Calculated properties

According to r²SCAN+rVV10 shifted to the HSE06 gap, Li2BeBr4 (space group I-42m) has a refractive index at long wavelengths of 1.72, an electronic permittivity of 2.97, a refractive index at 589 nm of 1.75, a birefringence at long wavelengths of 0.004, a birefringence at 589 nm of 0.003 and a Abbe number of 41. According to r²SCAN, Ni4GaAl3 (space group P4/mmm) has a states at the Fermi level per eV per atom of its element (Ni 3d) of 0.46, a states at the Fermi level per eV per atom of its element (Ga 4s) of 0.048, a states at the Fermi level per eV per atom of its element (Ga 4p) of 0.24 and a states at the Fermi level per eV per atom of its element (Al 3p) of 0.23. According to PBEsol, La4CoBi2 (space group I4/mmm) has a density of states within about 0.2 eV of the Fermi level of 0.863 states/eV per atom, a shear modulus (Hill average) of 25.93 GPa, a Young's modulus (Hill average) of 67.30 GPa, an elastic constant C11 of 93.36 GPa, an elastic constant C12 of 33.77 GPa and an elastic constant C13 of 36.19 GPa. At the r²SCAN level, tetrarooseveltite (bismuth orthoarsenate) (calculated at 300 K) shows a median free path (heat carriers) of 5.3 nm, a median speed (heat carriers) of 2.0 km/s and a median lifetime (heat carriers) of 3.8 ps. According to r²SCAN, Mg2Zr5O12 (space group P1) has a volume of 11.6 Å³ per atom. According to r²SCAN, SmAu2Si2 (space group I4/mmm) has a unscreened plasma energy of free electrons of 5.15 eV, a lowest plasmon of 15.26 eV, an interband onset of 0.31 eV, a sunlight absorbed by an opaque piece of 45 %, a daylight through a 10 nm film of 25 % and a width of hyperbolic range of 0.00 eV. According to r²SCAN+rVV10, amorphous Si0.52B0.07C0.23H0.18 (1.902 g/cc) (remark: a learned potential made the glass; this method failed its lab check; its conductivities tend to be low) has a Allen-Feldman thermal conductivity at 300 K of 0.534 W/(m K) and a thermal diffusivity at 300 K of 0.333 mm²/s. According to r²SCAN+rVV10, LuAg3Br6 (space group P2/m) has a density of 5.89 g/cm³, an energy above competing phases of 10 meV/atom and a cohesive energy of 3.37 eV/atom. According to r²SCAN+U, Na3Mg2NpO6 (space group C2/m) has a mean Bader basin volume (Na) of 7.9 Å³, a mean Bader basin volume (Mg) of 4.8 Å³, a mean Bader basin volume (Np) of 14.9 Å³ and a mean Bader basin volume (O) of 15.6 Å³. According to r²SCAN, LaNiCuIn2 (space group P4/nmm) has a resistivity times mean free path along worst axis of 21.7 ×10⁻¹⁶ Ω m². According to HSE06, Ba2AgGaSe5 (space group Cmc21) has a computed band gap of 0.91 eV. At the r²SCAN+rVV10 level, K5PdO2I (space group P4/mmm) shows an energy above hull of 47 meV/atom, a cohesive energy of 2.96 eV/atom, a density of 3.01 g/cm³ and a formation energy with spin-orbit coupling of -1.154 eV/atom. At the r²SCAN+rVV10 level, P63/mmc TaS2(0001) on P63mc CdSe(0001)A shows a shortest distance across of 2.98 Å and an interface dipole of 0.495 eV. According to r²SCAN, BaPdGa2Ge (space group I4mm) has a states at the Fermi level of 0.40 per eV per atom. According to r²SCAN, ScNi2Al (space group P63/mmc) has a formation energy of -0.59 eV per atom. At the r²SCAN level, Mg3ZnO4 (space group R-3m) shows a lattice constant a of 2.983 Å, a lattice constant c of 29.18 Å, a density of 4.482 g/cm³ and a mean distance to the nearest neighbour of 2.100 Å.